Simulation summary

Task: estimate the HSE06 result for Li on Mg's site next to Ti on Mg's site in MgO [Fm-3m].
Answer: M_tot (q = +1) 0 μ_B, M_tot (q = 0) 1 μ_B and M_tot (q = -1) 2 μ_B